Computed values

With r2SCAN+rVV10, we obtain for Nb(SeO3)F3 in R-3 a unit cell volume (hexagonal axes, Z = 6) of 678.7 Å³.
With PET-OMat (a learned potential that was trained on PBE), at its own relaxed structure and not DFT's, we obtain for scandium trichloride (ScCl3) in R-3 a conventional cell volume (hexagonal axes, Z = 6) of 731.5 Å³.
Calculations on tetradymite-type Sb2SeTe2 in R-3m with PBE+D3(BJ) yield a unit cell volume (hexagonal axes, Z = 3) of 445.2 Å³ and a volume per atom of 29.68 Å³.
Calculations on Ag2HgGeO2Te2 in C2 with r²SCAN yield a volume of the unit cell (16 atoms) of 348.6 Å³.
With GGA-PBEsol, we obtain for CdInSbTe in R3m a unit cell volume (hexagonal axes, 12 atoms) of 413.9 Å³ and a volume per atom of 34.49 Å³.
Calculations on LaNiB2 in Amm2 with AM05+U yield a unit-cell volume of 119.9 Å³ and a number of atoms in the cell of 8.
Calculations on CsBeSbSe3 in Cmc21 with r2SCAN+rVV10 yield a cell volume V of 686.9 Å³ and a number of formula units Z of 4.
Calculations on AgGeTe3 in Cc with r2SCAN+rVV10 yield a volume of the conventional unit cell (Z = 8) of 1233 Å³.
Calculations on defect chalcopyrite zinc gallium sulfide with CHGNet 0.3.0 (machine-learned potential) yield a cell volume V (14 atoms) of 307.7 Å³.
Calculations on CoNi3Si8 in C2/m with GGA-PBEsol yield a unit cell volume (24 atoms) of 306.8 Å³ and a volume per atom of 12.78 Å³.
With SevenNet-0 (machine-learned potential), we obtain for LaLuAl2O6 in P4/mmm a conventional cell volume (10 atoms) of 104.9 Å³.
Calculations on Ba4SrO4 in I4mm with r²SCAN yield a unit cell volume of 419.6 Å³ and a number of formula units Z of 2.
With GGA-PBEsol, we obtain for MnCoSi2 in P4/mmm a unit cell volume of 41.51 Å³ and a number of atoms in the cell of 4.
With PET-OMat-S (machine-learned potential), we obtain for BaCa3Sr2Fe2O12 in P-4 a conventional cell volume of 280.4 Å³ and a number of atoms in the cell of 20.
With OFR2, we obtain for MoSiN2 in P3m1 a cell volume of 41.70 Å³ and a number of formula units Z of 1.
Calculations on InGa2BP4 in Pm with GGA-PBEsol yield a unit-cell volume (Z = 1) of 151.6 Å³ and a volume per atom of 18.95 Å³.